compound; space group; case; functional; result
S3Se3Sn2V; No. 8; isolated sheet, 2 ML; PBE+D3(BJ); cleavage energy E_cl 0.4 J/m2
rutile germanium(IV) oxide; No. 136; -1.2% (001) biaxial strain; PBE; "strain-induced change in total energy 2.646 meV/atom; average of the two in-plane principal stresses (tension taken as positive) -3.642 GPa"